Simulation summary

Formula  Symmetry  Functional  Result
C14H19NO2  P2_1, no. 4  r2SCAN+rVV10  average net Bader charge per C atom 0.22 e; average net Bader charge per H atom 0.04 e; average net Bader charge per O atom -1.22 e; average net Bader charge per N atom -1.26 e
HfZrRh2Sb2  R3m  r2SCAN  average net Bader charge per Hf atom 1.72 e; average net Bader charge per Zr atom 1.66 e; average net Bader charge per Rh atom -1.36 e; average net Bader charge per Sb atom -0.33 e
Au4Mg4Ba  P4_2/nmc, no. 137  r2SCAN  average net Bader charge per Ba atom 1.35 e; average net Bader charge per Mg atom 1.52 e; average net Bader charge per Au atom -1.86 e
Cd4LaSr3  P4/mmm, no. 123  r2SCAN  average net Bader charge per Sr atom 1.26 e; average net Bader charge per La atom 1.18 e; average net Bader charge per Cd atom -1.24 e
Ga2PdRhCa  I-4m2, no. 119  r2SCAN  average net Bader charge per Ca atom 1.44 e; average net Bader charge per Rh atom -0.78 e; average net Bader charge per Pd atom -0.73 e; average net Bader charge per Ga atom 0.03 e
Cs2Cu2MgBr6  C2/m  r2SCAN+rVV10  average net Bader charge per Cs atom 0.86 e; average net Bader charge per Cu atom 0.49 e; average net Bader charge per Mg atom 1.71 e; average net Bader charge per Br atom -0.73 e
SnZnSrSe4  Ama2, no. 40  r2SCAN+rVV10  average net Bader charge per Sr atom 1.56 e; average net Bader charge per Zn atom 0.81 e; average net Bader charge per Sn atom 1.28 e; average net Bader charge per Se atom -0.91 e
ordered Sc2Te2.5S0.5  C2/m, no. 12  r2SCAN+rVV10  average net Bader charge per Sc atom 1.69 e; average net Bader charge per Te atom -1.05 e; average net Bader charge per S atom -1.49 e
Sc4PtC2  Cmcm  r2SCAN  average net Bader charge per Sc atom 1.63 e; average net Bader charge per Pt atom -2.08 e; average net Bader charge per C atom -2.21 e
ZnAu2CuSc4  R-3m, no. 166  r2SCAN  average net Bader charge per Sc atom 1.58 e; average net Bader charge per Cu atom -1.18 e; average net Bader charge per Au atom -2.12 e; average net Bader charge per Zn atom -0.91 e
Ni2NbTi  P4/mmm, no. 123  r2SCAN  average net Bader charge per Ti atom 1.37 e; average net Bader charge per Nb atom 0.82 e; average net Bader charge per Ni atom -1.09 e
Mg5HfPd4  P4/mmm  r2SCAN  average net Bader charge per Mg atom 1.55 e; average net Bader charge per Hf atom -1.04 e; average net Bader charge per Pd atom -1.68 e
LaSrO2At  P2_1/m, no. 11  r2SCAN+rVV10  average net Bader charge per Sr atom 1.56 e; average net Bader charge per La atom 2.00 e; average net Bader charge per O atom -1.40 e; average net Bader charge per At atom -0.77 e
CoYP  I4_1md, no. 109  r2SCAN  average net Bader charge per Y atom 1.74 e; average net Bader charge per Co atom -0.47 e; average net Bader charge per P atom -1.27 e
Ni2CuCaBa2F14  C2/c, no. 15  r2SCAN+U  average net Bader charge per Ba atom 1.77 e; average net Bader charge per Ca atom 1.71 e; average net Bader charge per Cu atom 1.45 e; average net Bader charge per Ni atom 1.73 e; average net Bader charge per F atom -0.73 e
Ga2Os  Fddd, no. 70  r2SCAN  average net Bader charge per Os atom -0.89 e; average net Bader charge per Ga atom 0.45 e